DFT (LDA) gives A15 Ta3Au a cell volume of 135.3 Å³, a number of atoms in the cell of 8 and a volume per atom of 16.92 Å³.
TM predicts that CoAl (space group No. 166) has a cell volume (hexagonal axes, Z = 3) of 67.19 Å³.
LDA+U predicts that KBiZr2O6 (space group No. 146) has a cell volume (hexagonal axes) of 411.3 Å³ and a number of atoms in the cell of 30.
DFT-r2SCAN gives Sc10Ge3Sb3 (space group No. 189) a cell volume (16 atoms) of 343.8 Å³.
DFT-HSE06 predicts that ZnPo (space group P63mc) has a cell volume of 128.3 Å³ and a number of atoms in the cell of 4.
MACE-MPA-0 (machine-learned potential) gives RuAl3 (space group No. 187) a cell volume (Z = 1) of 60.01 Å³ and a volume per atom of 15.00 Å³.
DFT-r2SCAN predicts that Sr3Ag8 (space group No. 71) has a cell volume of 552.6 Å³, a number of atoms in the cell of 22 and a volume per atom of 25.12 Å³.
DFT (LDA) predicts that ZrTiGe2 (space group No. 51) has a cell volume of 134.7 Å³, a number of atoms in the cell of 8 and a volume per atom of 16.84 Å³.
PET-OMat-S (machine-learned potential) gives ScNiC2 (space group No. 129) a cell volume (8 atoms) of 82.14 Å³.
PET-OMAD-S (machine-learned potential) predicts that TiPd2Ir (space group No. 225) has a cell volume (Z = 4) of 235.5 Å³.
r2SCAN+D3(BJ) predicts that Ti4S2Se5Te (space group No. 156) has a cell volume of 260.7 Å³, a number of formula units Z of 1 and a volume per atom of 21.73 Å³.
DFT-PBEsol predicts that Ti3VFe4 (space group No. 123) has a cell volume (8 atoms) of 97.10 Å³.
DFT (LDA) predicts that RhPSe (space group P213) has a cell volume (12 atoms) of 189.5 Å³.
DFT-PBEsol predicts that La4Ni4Ge2AsP (space group No. 44) has a cell volume (24 atoms) of 476.9 Å³.
MS-PBEl predicts that B3AlP2Sb2 (space group P3m1) has a cell volume (8 atoms) of 133.2 Å³.
DFT-r2SCAN gives YAgO2 (space group No. 194) a cell volume (Z = 2) of 131.9 Å³ and a volume per atom of 16.48 Å³.